Calculated properties

HSE06 + SOC run on AlAs0.4375P0.5625/gallium arsenide heterojunction, (110) orientation, at the in-plane lattice constant of GaAs finished: conduction band step from AlAs0.4375P0.5625 to GaAs = 0.080 eV, valence band step from GaAs to AlAs0.4375P0.5625 = -0.765 eV, computed bandgap of AlAs0.4375P0.5625 = 1.989 eV, computed bandgap of GaAs = 1.304 eV
r2SCAN+U run on SrUCl6 in R-3 finished: energy above the ground-state hull = 23 meV/atom, ρ = 3.52 g/cc
r²SCAN run on Zn2TeF8 in C2/m, monoclinic finished: zz component of the Zn electric-field-gradient tensor in its principal axis system = -2.64 ×10²¹ V/m², η of the EFG at Zn = 0.70, size of the Zn NMR quadrupolar coupling CQ = 7.79 MHz, frequency of the uppermost Zn NQR line = 2.17 MHz, zz component of the Te electric-field-gradient tensor in its principal axis system = 5.39 ×10²¹ V/m², η of the EFG at Te = 0.47
r2SCAN+rVV10 run on C3H5CdCl3N2 in C2/c, monoclinic finished: energy above the ground-state hull = 194 meV/atom, cohesive energy Ec = 4.01 eV per atom, ρ = 2.49 g/cc
r²SCAN run on Mg4In10Ga in I4/m, tetragonal finished: worst-axis ρ0λ = 19.6 ×10⁻¹⁶ Ω m²
HSE06 run on hafnium zirconate (HfZrO4) in Pc, monoclinic, (Y_{Zr} + V_{O}) complex, an ordered alloy (remark: the host may rearrange around Y_Zr(+1)) finished: Eb (energy released on pairing) for Fermi level at the host's own trapped hole's level = 0.40 eV
r²SCAN run on BaCaHg4 in P6/mmm, (10-13) surface finished: workfunction = 2.92 eV
LDA run on V2Se3 in R-3, rhombohedral finished: DOS within ~0.2 eV of EF = 0.674 states/eV per atom, spin polarization ratio near the Fermi energy = 18.14 %, largest single-site spin moment (m_max) = 1.393 Bohr magnetons
HSE06 + SOC run on HgAsP in P3m1, electrons finished: Seebeck coefficient at 900 K and a carrier concentration of 1e+18 cm⁻³ = -204 μV/K, Seebeck coefficient at 900 K and a carrier concentration of 1e+19 cm⁻³ = -341 μV/K, Seebeck coefficient at 900 K and a carrier concentration of 1e+20 cm⁻³ = -195 μV/K, Seebeck coefficient at 900 K and a carrier concentration of 1e+21 cm⁻³ = -86 μV/K
HSE06 run on dipotassium dodecafluorododecaborate (K2B12F12) in C2/c, monoclinic, (011) surface, outermost layer F (out of B2F), subsurface a half layer of F, F (out of 3 F), B, B, BF, F, 2 F (out of 3 F), a half layer of F, 2 B (out of B2F) and BF, from the bulk band edges finished: VBM depth below vacuum = 8.18 eV
r²SCAN run on Hf6ZnSn2 in P-62m finished: zz component of the Zn electric-field-gradient tensor in its principal axis system = -3.02 ×10²¹ V/m², η of the EFG at Zn = 0.00, size of the Zn NMR quadrupolar coupling CQ = 8.90 MHz, frequency of the uppermost Zn NQR line = 2.67 MHz, zz component of the Sn electric-field-gradient tensor in its principal axis system = 8.20 ×10²¹ V/m², η of the EFG at Sn = 0.00
r2SCAN+rVV10 run on cubic ceria (110)/cubic copper tantalum selenide (110) finished: shortest nearest-neighbour distance across the interface = 1.97 Å
r2SCAN+rVV10 run on Ce3Au6Sn5 in Pmmn, orthorhombic finished: ρ = 11.37 g/cc, energy above the lowest-energy combination of other phases = -24 meV/atom, cohesive energy Ec = 4.45 eV per atom, N(EF) = 0.40 per eV per atom
HSE06 run on Co2Ni3Al2 in C2/m, monoclinic (remark: doubtful: the cells may be in different spin or electronic states, so their differences needn't come from the stated change) finished: largest single-site spin moment (m_max) = 2.027 Bohr magnetons
r²SCAN run on GaAlF6 in R-3, rhombohedral finished: elastic stiffness C15 = -4.8 GPa
r2SCAN+rVV10 run on C14H18Cl2HgN2 in P-4b2 finished: zz component of the N electric-field-gradient tensor in its principal axis system = -5.30 ×10²¹ V/m², size of the N NMR quadrupolar coupling CQ = 2.62 MHz, frequency of the uppermost N NQR line = 2.10 MHz, zz component of the Cl electric-field-gradient tensor in its principal axis system = -5.90 ×10²¹ V/m², η of the EFG at Cl = 0.01
r2SCAN and r2SCAN+rVV10 run on Ba3SmInS6 in R-3c finished: static dielectric constant = 14.8
r2SCAN+rVV10 run on Fr2ThBr6 in Fm-3m finished: average partial charge on francium by Bader partitioning = 0.87 e, average partial charge on thorium by Bader partitioning = 2.43 e, average partial charge on bromine by Bader partitioning = -0.69 e
r²SCAN run on AgPd2F6 in C2/m finished: NV (300 K) = 9.5e+19 per cm³, energy separation to the next valence band of the same spin = 0.16 eV, absolute energy difference between the majority- and minority-spin VBMs = 0.05 eV
r²SCAN run on GaAl(BO3)2 in R-3, rhombohedral finished: compression modulus = 221 GPa
r2SCAN+rVV10 run on α-GaGeTe (0001)/cubic gallium arsenide (111)A, fit 2 finished: interfacial work of separation = 0.366 J/m2, shortest nearest-neighbour distance across the interface = 3.14 Å, dipole potential step across the interface = -0.531 eV
HSE06 run on La2CuAlS5 in Cmc21 finished: computed band-gap energy = 1.86 eV
r²SCAN run on V8Pt in I4/mmm finished: interband part of Im ε(ω) at a photon energy of 3 eV = 25, interband part of Im ε(ω) at a photon energy of 5 eV = 8.8
r2SCAN + SOC run on ZnInAsTe in R3m, rhombohedral, electrons in the conduction band (remark: The undoped crystal's own electrons and holes change the coefficient by 10 μV/K or more up to 10¹⁸ per cm³ at 900 K, and the second set's often at heavier doping and lower temperature too. Those values hang on the gap, and on giving electrons and holes the same relaxation time. r2SCAN usually makes a gap too narrow. HSE06 gives these bands a gap of 0.81 eV) finished: Seebeck coefficient at 600 K and a carrier concentration of 1e+18 cm⁻³ = -230 μV/K, Seebeck coefficient at 600 K and a carrier concentration of 1e+19 cm⁻³ = -92 μV/K